First-principles data

r²SCAN run on La2IO6Cl [P21/c] finished: conventional cell volume = 332.0 Å³, number of formula units Z = 2
r²SCAN run on orthorhombic LiAl2TaW2N6 [No. 36] finished: conventional cell volume (Z = 4) = 486.2 Å³
revPBE+D3(BJ) run on tetragonal Cd2PbSSe2 [No. 119] finished: conventional cell volume = 370.1 Å³, number of atoms in the cell = 12, volume per atom = 30.85 Å³
HSE12s run on Cu3Au-type MnNi3 finished: conventional cell volume (Z = 1) = 48.22 Å³, volume per atom = 12.06 Å³
GGA-PBEsol run on orthorhombic TlInCdGeSe4 [No. 23] finished: conventional cell volume (Z = 2) = 414.7 Å³
revPBE0 run on rhombohedral NiCN2 (nickel cyanamide) [No. 166] finished: conventional cell volume (hexagonal axes, Z = 3) = 123.3 Å³
r²SCAN run on orthorhombic MgZn2STe2 [No. 44] finished: conventional cell volume = 320.2 Å³, number of atoms in the cell = 12
r²SCAN run on trigonal ordered Mg0.5Zn0.5Se [No. 156] finished: conventional cell volume (4 atoms) = 98.10 Å³
PET-OMat-S (machine-learned potential) run on monoclinic NbTi3Si3Ge [No. 6] finished: conventional cell volume = 123.5 Å³, number of formula units Z = 1
MACE-MPA-0 (machine-learned potential) run on orthorhombic PdNi2B [No. 63] finished: conventional cell volume (16 atoms) = 169.6 Å³
GGA-PBEsol run on Ba2NiPtO6 [P3m1] finished: conventional cell volume (Z = 1) = 140.7 Å³
MACE-MPA-0 (machine-learned potential) run on trigonal Ni2AgInSb [No. 156] finished: conventional cell volume = 87.75 Å³, number of formula units Z = 1
PET-OMAD-S+D3(BJ) (machine-learned potential) run on tetragonal In2CS [No. 115] finished: conventional cell volume (Z = 1) = 80.09 Å³
HSE run on orthorhombic Nb2Ru3Al [No. 65] finished: conventional cell volume (12 atoms) = 176.9 Å³, volume per atom = 14.74 Å³
B3LYP run on hcp Mg [P63/mmc] finished: conventional cell volume (2 atoms) = 45.94 Å³
r2SCAN+rVV10 run on monoclinic K3LuI6 [No. 5] finished: conventional cell volume = 897.8 Å³, number of formula units Z = 2
r2SCAN+rVV10 run on monoclinic ordered BaAs0.5P2.5 [No. 8] finished: conventional cell volume (16 atoms) = 403.0 Å³
r²SCAN run on orthorhombic LiCu3 [No. 59] finished: conventional cell volume = 93.04 Å³, number of formula units Z = 2, volume per atom = 11.63 Å³
r²SCAN run on tetragonal CsCuZnTe2 [No. 119] finished: conventional cell volume = 300.7 Å³, number of formula units Z = 2, volume per atom = 30.07 Å³
r²SCAN run on hexagonal Hf2TiSnC2 [No. 194] finished: conventional cell volume (Z = 2) = 178.8 Å³
PET-OMAD-S (machine-learned potential) run on rhombohedral Ag2Cu2Al [No. 160] finished: conventional cell volume (hexagonal axes, Z = 3) = 216.4 Å³
r2SCAN+rVV10 run on rhombohedral Ge9As [No. 160] finished: conventional cell volume (hexagonal axes) = 692.4 Å³, number of formula units Z = 3
EAM (force field) run on orthorhombic Fe2CoNi [No. 25] finished: conventional cell volume (Z = 3) = 136.4 Å³, volume per atom = 11.37 Å³
PET-MAD-S 1.6 (machine-learned potential) run on rhombohedral GaAl [No. 166] finished: conventional cell volume (hexagonal axes) = 98.52 Å³, number of formula units Z = 3